Simulation summary

DFT (r2SCAN) predicts that In3GaO6 in Cmc21 has a strongest Raman line of 178 cm-1, a strongest Raman line percent of area of 24, a strongest Raman line efficiency of 110 ×10⁻⁹ per cm per sr, a total Raman efficiency of 440 ×10⁻⁹ per cm per sr and a mean electronic permittivity of 4.44. DFT (r2SCAN) predicts that CuInGeS<sub>4</sub> in I-4 has a strongest Raman line of 295 cm-1, a strongest Raman line percent of area of 47, a strongest Raman line efficiency of 5400 ×10⁻⁹ per cm per sr, a total Raman efficiency of 12000 ×10⁻⁹ per cm per sr and a mean electronic permittivity of 6.66. DFT (r2SCAN) gives La6WO12 in R-3 a strongest Raman line of 285 cm-1, a strongest Raman line percent of area of 17, a strongest Raman line efficiency of 150 ×10⁻⁹ per cm per sr, a total Raman efficiency of 920 ×10⁻⁹ per cm per sr and a mean electronic permittivity of 4.38. DFT (r2SCAN) gives Cu<sub>3</sub>TaTeSe<sub>3</sub> in R3m a strongest Raman line of 216 cm-1, a strongest Raman line percent of area of 37, a strongest Raman line efficiency of 2300 ×10⁻⁹ per cm per sr, a total Raman efficiency of 6100 ×10⁻⁹ per cm per sr and a mean electronic permittivity of 7.04. r²SCAN+rVV10 and r²SCAN gives BaAg<sub>2</sub>SiSe<sub>4</sub> in I-42m a strongest Raman line of 227 cm-1, a strongest Raman line percent of area of 59, a strongest Raman line efficiency of 1500 ×10⁻⁹ per cm per sr, a total Raman efficiency of 2500 ×10⁻⁹ per cm per sr and a mean electronic permittivity of 6.63. DFT (r2SCAN) gives CsCdPO4 in P21 a strongest Raman line of 277 cm-1, a strongest Raman line percent of area of 26, a strongest Raman line efficiency of 48 ×10⁻⁹ per cm per sr, a total Raman efficiency of 180 ×10⁻⁹ per cm per sr and a mean electronic permittivity of 2.72. DFT (r2SCAN) gives dysprosium aluminate perovskite a strongest Raman line of 348 cm-1 and a mean electronic permittivity of 3.86. r²SCAN+rVV10 and r²SCAN predicts that HoAgTe<sub>2</sub> in P-42<sub>1</sub>m has a strongest Raman line of 130 cm-1, a strongest Raman line percent of area of 50, a strongest Raman line efficiency of 2700 ×10⁻⁹ per cm per sr, a total Raman efficiency of 5500 ×10⁻⁹ per cm per sr and a mean electronic permittivity of 9.92.